Calculated properties

Within r2SCAN, Sc3YN2 (space group P63/mmc) is found to have a unit-cell volume (12 atoms) of 203.0 Å³.
K1 Na1 Ni2 O4 (space group P1, triclinic) was studied in r2SCAN+U, where its unit-cell volume equals 326.6 Å³ and its number of formula units Z equals 3.
As1 Ga1 In1 Sb1 (space group P3m1, trigonal) was studied in PBEsol, where its unit-cell volume equals 114.2 Å³, its number of formula units Z equals 1 and its volume per atom equals 28.55 Å³.
YAl (space group Pm-3m) was studied in r2SCAN+SOC, where its unit-cell volume (2 atoms) equals 46.75 Å³.
A15 Mo3Pt (space group Pm-3n, cubic) was studied in PET-OMAD-S (machine-learned potential), where its unit-cell volume (Z = 2) equals 121.7 Å³.
Within r2SCAN, Na3Mn2NiP3 (space group Pmmn) is found to have a unit-cell volume of 311.9 Å³ and a number of formula units Z of 2.
wittichenite (BiCu3S3) was studied in vdW-DF2 (remark: it relaxed far from the starting structure), where its unit-cell volume (28 atoms) equals 643.4 Å³.
Within GFN1-xTB (tight binding), 4H diamond (C) is found to have a unit-cell volume (8 atoms) of 44.58 Å³.
O3 Ru1 (space group P6322, hexagonal) was studied in r2SCAN+rVV10, where its unit-cell volume equals 82.88 Å³ and its number of formula units Z equals 2.
FeNi3B2 (space group Fmm2) was studied in PET-OMat-S (machine-learned potential) (remark: not the ground state), where its unit-cell volume equals 211.4 Å³ and its number of atoms in the cell equals 24.
Within MACE-MPA-0+D3(BJ) (machine-learned potential), ordered In0.5Ga0.5AlS3 (space group R3, rhombohedral) is found to have a unit-cell volume (hexagonal axes, 30 atoms) of 555.0 Å³.
Within r2SCAN+rVV10, O4 Si1 Sn2 (space group Ima2, orthorhombic) is found to have a unit-cell volume of 482.7 Å³ and a number of formula units Z of 4.
Co2 Ge2 Ni1 (space group P4/mbm, tetragonal) was studied in r2SCAN, where its unit-cell volume (10 atoms) equals 119.3 Å³ and its volume per atom equals 11.93 Å³.
Within PBE, Al1 Ga2 In1 P4 (space group Cm, monoclinic) is found to have a unit-cell volume of 354.4 Å³ and a number of formula units Z of 2.
La1 Rb1 Se2 (space group R-3m, rhombohedral) was studied in r2SCAN+rVV10, where its unit-cell volume (hexagonal axes, Z = 3) equals 403.7 Å³.
Rb1 Sc1 Te2 (space group R-3m, rhombohedral) was studied in PBEsol, where its unit-cell volume (hexagonal axes, Z = 3) equals 393.6 Å³ and its volume per atom equals 32.80 Å³.